Calculations on Pd2Cu5 (C2/m) with EAM (force field) yield an elastic Debye temperature of 252.6 K.
Calculations on Sc2RuNi (Fm-3m) with SOGGA11 yield an elastic Debye temperature of 382.1 K.